r²SCAN+U and HSE06 predicts that Fe2V2O7 [C2/m] has a low-frequency dielectric constant of 40.6.

r²SCAN predicts that monoclinic Au2RbCs3P2 [Pm] (under biaxial strain of -3% in the (001) plane) (remark: doubtful) has a low-frequency dielectric constant of 12.0.

r²SCAN+rVV10 and HSE06 predicts that Ca5MnSe6 [C2/m] has a low-frequency dielectric constant of 13.7.

r²SCAN and HSE06 predicts that SrCrSeO6 [C2] has a low-frequency dielectric constant of 12.1.

GGA-PBEsol predicts that K4SnGeSe2Te2 [Pm] has a low-frequency dielectric constant of 13.7.

r²SCAN+U and HSE06 gives monoclinic CoLiF4 [P21/c] a low-frequency dielectric constant of 8.0.

r²SCAN and r²SCAN+rVV10 gives RhSiTe3 [R-3] a low-frequency dielectric constant of 16.0.

GGA-PBEsol gives wolframite-type NbScO4 [P2/c] (+2% strain along [001], no Poisson relaxation) a low-frequency dielectric constant of 29.5.

GGA-PBEsol gives orthorhombic ordered Sr0.25Ca0.75S [Cmmm] a low-frequency dielectric constant of 11.9.

r²SCAN and HSE06 predicts that orthorhombic Ru2Ba5O10 [C2221] has a low-frequency dielectric constant of 20.9.

r²SCAN predicts that orthorhombic Au2O3 [Fdd2] has a low-frequency dielectric constant of 9.1.

r²SCAN predicts that Sr3La(CN2)2F5 [Cm] has a low-frequency dielectric constant of 11.2.

GGA-PBEsol gives monoclinic Sr6S5Se [C2/m] a low-frequency dielectric constant of 11.6.

r²SCANh predicts that tetragonal Ti7La4Pb4O24 [I4/mmm] has a low-frequency dielectric constant of 86.3.

r²SCAN gives orthorhombic SnAsO4F [Pnma] a low-frequency dielectric constant of 7.0.

r²SCAN predicts that monoclinic K2CN2 [C2/m] has a low-frequency dielectric constant of 6.4.

r²SCAN+U and HSE06 predicts that MgInTiS4 [Imma] has a low-frequency dielectric constant of 12.3.

GGA-PBEsol gives orthorhombic MgFr2Te2 [Ibam] a low-frequency dielectric constant of 8.6.

r²SCAN and r²SCAN+rVV10 predicts that tetragonal Ba4As2O [I4mm] has a low-frequency dielectric constant of 35.4.

GGA-PBEsol gives ZnGaPS [R3m] a low-frequency dielectric constant of 10.9.

r²SCAN predicts that LiMgPdSn-type AlCoFeTi has a low-frequency dielectric constant of 53.0.

r²SCAN predicts that monoclinic AcLi2BSe3S [Cm] has a low-frequency dielectric constant of 11.4.

r²SCAN+rVV10 predicts that monoclinic In2GeTe6 [C2/c] has a low-frequency dielectric constant of 32.4.

r²SCANh predicts that AlRe3O12 [R3c] has a low-frequency dielectric constant of 4.3.